DFT results

| compound | symmetry | theory | result |
|---|---|---|---|
| O6 Sr2 V1 W1 | #12 | r²SCAN+U | strontium electric field gradient (Vzz) -1.90 ×10²¹ V/m²; Sr-site field-gradient asymmetry parameter 0.68; magnitude of e²qQ/h at the Sr site 14.0 MHz; max. NQR freq. (Sr) 2.24 MHz; vanadium electric field gradient (Vzz) -5.95 ×10²¹ V/m²; V-site field-gradient asymmetry parameter 0.30 |
| Cd1 Ga2 Li2 O5 | #21 | G0W0 from r²SCAN | G₀W₀ onset energy for fast impact ionization by hot electrons 10.9 eV; fast impact ionisation onset E_onset for holes (G₀W₀) 12.2 eV; G_0W_0 lifetime τe at E − E_CBM = 15 eV 2.93 fs; theoretical Eg (G0W0, as used in the ionization rates) 3.92 eV |
| Na(110) on ZrO2(100) (polar orthorhombic hafnia structure) | - | r²SCAN+rVV10 with HSE06 band edges | n-type Schottky barrier 0.82 eV |
| Al16 Pt7 Ti6 | #225 | AM05 | electronic DOS in a window of about ±0.4 eV centered on the Fermi energy 0.342 states/eV per atom |
| Cu2CdSiSe4 | Pmn21 | r²SCAN | crystallographic density Dx 5.41 g/cm3; E_compound − E_competing phases -3 meV atom⁻¹; atomization energy per atom 3.43 eV/atom |
| Cu3 La1 | #62 | r²SCAN | bulk modulus K 86 GPa |
| Mg2OSe | Pmmn | r²SCAN shifted to the HSE06 gap | index of refraction along a at a wavelength of 589 nm 2.30; real part of the refractive index for E ∥ b at 589 nm 2.26; refractive index n in the crystallographic c direction at λ = 589 nm 2.22 |
| F9 Fr1 Zn3 | #191 | r²SCAN | ε2 at 3 eV excluding the intraband (Drude) term 0.05; ε2 at 5 eV excluding the intraband (Drude) term 0.03 |